DFT results

We ran HSE06 + SOC on electrons in spinel ZnAl2S4 and found that its absolute Seebeck coefficient S(T = 600 K) at doping level N = 1e+18 cm⁻³ is -566 μV K⁻¹, its absolute Seebeck coefficient S(T = 600 K) at doping level N = 1e+19 cm⁻³ is -369 μV K⁻¹, its absolute Seebeck coefficient S(T = 600 K) at doping level N = 1e+20 cm⁻³ is -184 μV K⁻¹ and its absolute Seebeck coefficient S(T = 600 K) at doping level N = 1e+21 cm⁻³ is -63 μV K⁻¹. We ran HSE06 + SOC on holes in NaMgF3 [Cmcm] and found that its absolute Seebeck coefficient S(T = 600 K) at doping level N = 1e+18 cm⁻³ is 889 μV K⁻¹, its absolute Seebeck coefficient S(T = 600 K) at doping level N = 1e+19 cm⁻³ is 690 μV K⁻¹, its absolute Seebeck coefficient S(T = 600 K) at doping level N = 1e+20 cm⁻³ is 493 μV K⁻¹ and its absolute Seebeck coefficient S(T = 600 K) at doping level N = 1e+21 cm⁻³ is 299 μV K⁻¹. When holes in ZnHfF6 [No. 225] is calculated with r2SCAN + SOC, the absolute Seebeck coefficient S(T = 600 K) at doping level N = 1e+18 cm⁻³ is 820 μV K⁻¹, the absolute Seebeck coefficient S(T = 600 K) at doping level N = 1e+19 cm⁻³ is 622 μV K⁻¹, the absolute Seebeck coefficient S(T = 600 K) at doping level N = 1e+20 cm⁻³ is 424 μV K⁻¹ and the absolute Seebeck coefficient S(T = 600 K) at doping level N = 1e+21 cm⁻³ is 226 μV K⁻¹. When holes in TlSmS2 [No. 166] is calculated with HSE06, the absolute Seebeck coefficient S(T = 600 K) at doping level N = 1e+18 cm⁻³ is 450 μV K⁻¹, the absolute Seebeck coefficient S(T = 600 K) at doping level N = 1e+19 cm⁻³ is 257 μV K⁻¹ and the absolute Seebeck coefficient S(T = 600 K) at doping level N = 1e+20 cm⁻³ is 99 μV K⁻¹. When holes in LuAsSe [Pnma] is calculated with r2SCAN + SOC (remark: The undoped crystal's own electrons and holes change the coefficient by 10 μV/K or more up to 10¹⁹ per cm³ at 300 K, up to 10²⁰ at 600 K and up to 10²⁰ at 900 K, and the second set's often at heavier doping and lower temperature too. Those values, of which some even have their sign reversed, hang on the gap, and on giving electrons and holes the same relaxation time. r2SCAN usually makes a gap too narrow), the absolute Seebeck coefficient S(T = 600 K) at doping level N = 1e+18 cm⁻³ is -76 μV K⁻¹, the absolute Seebeck coefficient S(T = 600 K) at doping level N = 1e+19 cm⁻³ is -46 μV K⁻¹, the absolute Seebeck coefficient S(T = 600 K) at doping level N = 1e+20 cm⁻³ is 98 μV K⁻¹ and the absolute Seebeck coefficient S(T = 600 K) at doping level N = 1e+21 cm⁻³ is 83 μV K⁻¹. When holes in CaSnF6 [No. 148] is calculated with r2SCAN + SOC (remark: The holes are so heavy that they may hop rather than move in bands, which the calculation assumes), the absolute Seebeck coefficient S(T = 600 K) at doping level N = 1e+18 cm⁻³ is 933 μV K⁻¹, the absolute Seebeck coefficient S(T = 600 K) at doping level N = 1e+19 cm⁻³ is 735 μV K⁻¹, the absolute Seebeck coefficient S(T = 600 K) at doping level N = 1e+20 cm⁻³ is 536 μV K⁻¹ and the absolute Seebeck coefficient S(T = 600 K) at doping level N = 1e+21 cm⁻³ is 338 μV K⁻¹. We ran HSE06 + SOC on electrons in Ba3ThSe7 [No. 44] and found that its absolute Seebeck coefficient S(T = 600 K) at doping level N = 1e+18 cm⁻³ is -595 μV K⁻¹, its absolute Seebeck coefficient S(T = 600 K) at doping level N = 1e+19 cm⁻³ is -397 μV K⁻¹, its absolute Seebeck coefficient S(T = 600 K) at doping level N = 1e+20 cm⁻³ is -201 μV K⁻¹ and its absolute Seebeck coefficient S(T = 600 K) at doping level N = 1e+21 cm⁻³ is -32 μV K⁻¹. When holes in Sn2Sb2Te5 [No. 164] is calculated with r2SCAN + SOC (remark: The undoped crystal's own electrons and holes change the coefficient by 10 μV/K or more up to 10¹⁹ per cm³ at 300 K, up to 10²⁰ at 600 K and up to 10²⁰ at 900 K, and the second set's often at heavier doping and lower temperature too. Those values hang on the overlap, and on giving electrons and holes the same relaxation time. r2SCAN can close a real gap), the absolute Seebeck coefficient S(T = 600 K) at doping level N = 1e+18 cm⁻³ is 77 μV K⁻¹, the absolute Seebeck coefficient S(T = 600 K) at doping level N = 1e+19 cm⁻³ is 84 μV K⁻¹ and the absolute Seebeck coefficient S(T = 600 K) at doping level N = 1e+20 cm⁻³ is 101 μV K⁻¹.